C<sub>6</sub>H<sub>5</sub>N<sub>2</sub>Cl [P-1, #2] | r²SCAN + spin-orbit coupling | spin splitting of the valence band 0.00 meV | valence-band spin-splitting strength α<sub>v</sub> 0.00 eV Å | spin-splitting energy ΔE (CB) 0.00 meV | conduction-band spin-splitting coefficient α 0.00 eV Å
CrP<sub>2</sub>O<sub>7</sub> [C2, #5] | r²SCAN+U | D<sub>calc</sub> 3.46 g/cm^3
GdAgSn [P63mc] | r²SCAN, at 300 K with vibrations | vibrationally corrected r²SCAN volume at 300 K 24.51 A^3/atom
Ti3SiC2 on GaAs(001) | r2SCAN meta-GGA | interfacial energy -0.63 J/m2
Bi2In2Se5 [P-3m1] | r²SCAN+rVV10 | calculated energy band gap of an isolated layer 0.00 eV
Ba<sub>2</sub>Pt<sub>4</sub>InGe<sub>3</sub> [P-4m2, #115] | r2SCAN meta-GGA | interband contribution to ε<sub>2</sub> at 3 eV 7.0 | interband contribution to ε<sub>2</sub> at 5 eV 6.8
Cs<sub>2</sub>Hg<sub>3</sub>S<sub>4</sub> [Ibam, #72] | BEEF-vdW | formation energy -0.5 eV/atom
Sc<sub>6</sub>Sn<sub>2</sub>CO [Fm-3m, #225] | r2SCAN meta-GGA | interband contribution to ε<sub>2</sub> at 3 eV 16 | interband contribution to ε<sub>2</sub> at 5 eV 9.1
Ta<sub>2</sub>Pd<sub>9</sub>Sn [P4/mmm, #123] | r2SCAN meta-GGA | reflectivity (450 nm) 59 % | reflectivity (550 nm) 62 % | reflectivity (633 nm) 61 % | reflectivity (650 nm) 61 %
Au<sub>2</sub>AlBSe<sub>4</sub> [I-4, #82] | DFT-LDA (remark: doubtful: the gap is so narrow that the bands may be inverted) | harmonic mean of the directional hole effective masses 0.125 m_e
aluminum titanium silicon yttrium oxide glass (Al<sub>0.3</sub>Ti<sub>0.24</sub>Si<sub>0.23</sub>Y<sub>0.23</sub>O<sub>1.735</sub>) | r²SCAN with HSE06's shift (remark: a learned potential made the glass) | calculated Tauc band gap 4.481 eV | optical constant n at 633 nm 1.876
Mg<sub>4</sub>Se<sub>3</sub>Te [Cm, #8], -0.5% uniaxial strain along [010] | DFT (PBEsol) | volume per atom 28 A^3/atom